Simulation summary

Within DFT-r2SCAN, Mg3PtIn3Ge2 (magnesium platinum indium germanide) (No. 189) is found to have an energy above the convex hull of 70 meV/atom, a cohesive energy of 3.17 eV/atom, an electronic DOS g(E_F) of 0.15 per eV per atom, a band-structure Sommerfeld coefficient γ_band of 3.15 mJ/(mol K²), a theoretical density of 6.80 g/cm³ and an E_form (SOC) of -0.307 eV/atom.
Within DFT-r2SCAN, monoclinic thorium dicarbide (ThC2) is found to have an energy above the convex hull of 0.0 meV/atom, a cohesive energy of 7.45 eV/atom, an electronic DOS g(E_F) of 0.34 per eV per atom, a band-structure Sommerfeld coefficient γ_band of 2.37 mJ/(mol K²), a theoretical density of 9.05 g/cm³ and an E_form (SOC) of -0.386 eV/atom. Experiment gives it a cohesive energy of 7.35 eV per atom (monoclinic, atomization energy from thermochemical data at 298 K), a density of 9 g/cm³ (monoclinic, 298 K) and a formation enthalpy of -117.2 kJ/mol, or -0.4049 eV/atom (monoclinic, 298 K).
BaPdInGe2 (I4mm) was studied in DFT-r2SCAN, where its energy above the convex hull equals 51 meV/atom, its cohesive energy equals 3.83 eV/atom, its electronic DOS g(E_F) equals 0.34 per eV per atom, its band-structure Sommerfeld coefficient γ_band equals 3.95 mJ/(mol K²) and its theoretical density equals 7.07 g/cm³.
Within PBEsol+DMFT, the Co-Ni compound Co5Ni2 (No. 12) is found to have an electronic specific heat coefficient C_el/T of 129.22 mJ/(mol K²).
Within DFT-r2SCAN, the Fe-Pd-In compound FePd9In2 (No. 123) is found to have an energy above the convex hull of 22 meV/atom, a cohesive energy of 4.23 eV/atom, an electronic DOS g(E_F) of 0.62 per eV per atom, a band-structure Sommerfeld coefficient γ_band of 17.5 mJ/(mol K²) and a theoretical density of 11.13 g/cm³.
Within r2SCAN, harmonic, Hf3CdB4 (hafnium cadmium boride) (No. 187) is found to have an upper edge divided by lower edge of the lowest-frequency gap in the r2SCAN phonon spectrum (set to 1 without a gap) of 2.22, a zero-point energy (r2SCAN) of 70.7 meV/atom and a vib. entropy (298 K, r2SCAN) of 170.4 J/(mol K).
Within DFT-r2SCAN, Zr4InAsN2 (P-6m2) is found to have an energy above the convex hull of 68 meV/atom, a cohesive energy of 6.07 eV/atom, an electronic DOS g(E_F) of 0.37 per eV per atom, a band-structure Sommerfeld coefficient γ_band of 6.88 mJ/(mol K²) and a theoretical density of 7.23 g/cm³.
Sb3O4Cl (P2/c) was studied in DFT-r2SCAN, where its vibrational contribution to the entropy at 50 K equals 28.8 J/(mol K), its vibrational contribution to the entropy at 100 K equals 79.2 J/(mol K), its vibrational contribution to the entropy at 200 K equals 163.2 J/(mol K), its vibrational contribution to the entropy at 298 K equals 225.6 J/(mol K), its vibrational contribution to the entropy at 600 K equals 351.2 J/(mol K) and its vibrational contribution to the entropy at 1000 K equals 449.6 J/(mol K).
Within r2SCAN+rVV10, the In-Ga-Bi compound In2GaBi2 (No. 72) is found to have an energy above the convex hull of 121 meV/atom, a cohesive energy of 2.59 eV/atom, an electronic DOS g(E_F) of 0.47 per eV per atom, a band-structure Sommerfeld coefficient γ_band of 5.50 mJ/(mol K²), a theoretical density of 9.04 g/cm³ and an E_form (SOC) of 0.086 eV/atom.
Within PBEsol+DMFT, the Fe-Ni-In compound FeNi4In5 (No. 123) is found to have an electronic specific heat coefficient C_el/T of 42.94 mJ/(mol K²).
Within DFT-r2SCAN, cation-ordered rocksalt lithium orthoniobate (Li3NbO4) is found to have a ρ(300 K) of 3.89 g/cm³, a static bulk modulus of 104 GPa, a B(0 K) of 98 GPa, a B(300 K) of 94 GPa, a C_p(300 K) of 156.0 J/(mol K) and a specific heat capacity at room temperature of 0.878 kJ/(kg K).
CaNiC (P42/mmc) was studied in PBEsol+DMFT, where its electronic specific heat coefficient C_el/T equals 2.832 mJ/(mol K²).